rhombohedral Al₆C₃N₂ (space group R3̄m)
functional: DFT (PBE)
net magnetic moment μ: 0.0 μ_B/atom

tetragonal AlGa₂N₄Sc (space group P4̄2m)
functional: DFT-LDA
remark: doubtful: it includes the strain energy of another functional's geometry
formation energy from the elements: -1.4 eV/atom

1T-Te₂Ti, two-dimensional crystal, 1 monolayer
functional: DFT-LDA
cleaving energy: 0.4 J/m^2

FrUTaO6 (space group P2/c), temperature: 300
functional: DFT (PBEsol)
lattice thermal conductivity along the most conductive direction at 300 K from the Boltzmann transport equation with PBEsol: 1.34 W/m-K
average lattice thermal conductivity of the isotopically pure crystal at 300 K (BTE, PBEsol): 1.29 W/m-K
relative contribution of four-phonon processes to the scattering of heat-carrying modes at 300 K, from the Boltzmann transport equation with the PBEsol functional: 15 %
mean free path at which the normalised cumulative κ_ph reaches 0.5 at 300 K in PBEsol BTE calculations: 3.4 nm

alpha-Ca
functional: AM05
bulk modulus: 18 GPa
lab value: bulk modulus = 16.8 GPa (compressibility)

rocksalt-derived Mg₂N₃Nb (space group C2/m)
functional: hybrid DFT (HSE06)
net magnetic moment μ: 0.0 μ_B/atom

orthorhombic ClLaO₄W (space group Pnma)
functional: r²SCAN+rVV10
formation energy from the elements: -2.9 eV/atom

orthorhombic NiPtSi₂Zr (space group F222)
functional: DFT (PBE)
unit-cell parameter a: 5.465 Å
b: 5.460 Å
unit-cell edge length c: 10.10 Å
ρ_calc: 8.839 g/cm3
mean distance to the closest neighbouring atom: 2.459 Å
avg. distance from Pt to its 4 NNs: 2.373 Å

Ge:Be,C grown at 450 °C with [Be] = 10^20.21 cm⁻³ and [C] = 10^15 cm⁻³
functional: VASP (PBEsol with hybrid band edges)
log₁₀ of the free-hole density n_h in cm⁻³: 19.70
log10 of the number of compensating elementary charges per cm³: 12.26
supersaturation in energy terms: 1.39 eV

tetragonal AlRhTaTi (space group P4mm)
functional: DFT (PBE)
electronic density of states near the Fermi level (within about 0.2 eV): 0.685 states/eV per atom
mean Fermi velocity ⟨v_F⟩: 2.834 10⁵ m/s

triclinic RbSb₂Se₄ (space group P1̄)
functional: hybrid DFT (HSE06)
computed energy gap: 1.6 eV

tetragonal AsP₂Y₄ (space group I4̄2d)
functional: DFT (r2SCAN)
ρ_calc: 5.20 g/cm3
energy above the convex hull of competing phases: 113 meV per atom
E_coh per atom: 5.21 eV/atom
electronic DOS g(E_F): 0.86 per eV per atom

tetragonal Br₆CsPb₂Rb (space group I4̄2m)
functional: hybrid DFT (HSE06)
computed lowest direct bandgap: 2.45 eV

wolframite-type MnMoO₄
functional: r²SCAN+U
ρ_calc: 5.20 g/cm3
energy above the convex hull of competing phases: -81 meV per atom
lab value: MnMoO4 (α, C2/m): density = 4.05 g/cm³ (297 K, pycnometry)

FeCoRuSi (space group F-43m)
functional: DFT (r2SCAN)
formation energy from the elements: -0.4 eV/atom

cubic Cl₂Hg₃Se₂ (space group I2₁3)
functional: r²SCAN+rVV10
net magnetic moment μ: 0.0 μ_B/atom